[r2SCAN meta-GGA] SmOF [R-3m], at 300 K: median mean free path of heat-carrying phonons = 28 nm, median heat-carrier speed = 2.9 km s⁻¹, median relaxation time of heat-carrying phonons = 9.6 ps
[r2SCAN+rVV10] Ca2BaSb2 [P-3m1], evaluated at temperature T = 600 K: median mean free path of heat-carrying phonons = 17 nm, median heat-carrier speed = 1.9 km s⁻¹, median relaxation time of heat-carrying phonons = 8.1 ps
[r2SCAN+rVV10] Ca2BaTe3 [P-3m1], evaluated at temperature T = 300 K: median mean free path of heat-carrying phonons = 25 nm, median heat-carrier speed = 1.7 km s⁻¹, median relaxation time of heat-carrying phonons = 14 ps
[r2SCAN meta-GGA] Ga3Rb [I-4m2], evaluated at temperature T = 300 K: median mean free path of heat-carrying phonons = 26 nm, median heat-carrier speed = 2.1 km s⁻¹, median relaxation time of heat-carrying phonons = 11 ps
[r2SCAN meta-GGA] NdTeF [P4/nmm], evaluated at temperature T = 300 K: median mean free path of heat-carrying phonons = 9.8 nm, median heat-carrier speed = 2.1 km s⁻¹, median relaxation time of heat-carrying phonons = 4.7 ps
[r2SCAN meta-GGA] Ru2SrBa3O9 [C2/c], evaluated at temperature T = 300 K: median mean free path of heat-carrying phonons = 1.4 nm, median heat-carrier speed = 1.6 km s⁻¹, median relaxation time of heat-carrying phonons = 1.2 ps
[r2SCAN+rVV10] Sr5As2OSe [Cmc2_1], evaluated at temperature T = 300 K: median mean free path of heat-carrying phonons = 11 nm, median heat-carrier speed = 1.8 km s⁻¹, median relaxation time of heat-carrying phonons = 6.0 ps
[r2SCAN meta-GGA] SrHo2S4 [Pnma], at 600 K: median mean free path of heat-carrying phonons = 17 nm, median heat-carrier speed = 2.2 km s⁻¹, median relaxation time of heat-carrying phonons = 5.7 ps